First-principles data

compound & space group & method & result \\
\hline
KGe3P3 & Pmc2_1 & DFT-LDA & volume of the unit cell (14 atoms) 335.8 Å³; volume per atom 23.99 Å³ \\
LiZnPS4 & I-4 & PET-MAD-S 1.6 (machine-learned potential) & volume of the unit cell 299.8 Å³; number of atoms in the cell 14; volume per atom 21.42 Å³ \\
InAu3 & Fm-3m & GGA-PBEsol & cell volume (Z = 4) 288.0 Å³ \\
Cd3Zn2Se5 & Cm & HSE & unit cell volume 530.1 Å³; number of formula units Z 2 \\
Ba2CuTaTe5 & P1 & r²SCAN & unit cell volume (72 atoms) 2466 Å³ \\
K2TlTaSe4 & I-42m & r²SCAN & conventional cell volume (Z = 2) 515.0 Å³; volume per atom 32.19 Å³ \\
fcc Ru & - & r²SCAN & conventional cell volume (4 atoms) 54.44 Å³ \\
half-Heusler MnPtBi & - & GGA-PBE & volume of the unit cell 263.5 Å³; number of atoms in the cell 12 \\
Mn6Ga2Al & C2/m & r²SCAN & volume of the conventional unit cell (18 atoms) 264.3 Å³; volume per atom 14.68 Å³ \\
PdAl2 & Fm-3m & GGA-PBEsol & cell volume V (Z = 4) 204.1 Å³; volume per atom 17.01 Å³ \\
Ba4La2SiTe5 & P-3m1 & r2SCAN+rVV10 & volume of the conventional unit cell 468.8 Å³; number of formula units Z 1 \\
TaNbSi2 & R-3m & r²SCAN & volume of the conventional unit cell (hexagonal axes) 203.0 Å³; number of formula units Z 3; volume per atom 16.92 Å³ \\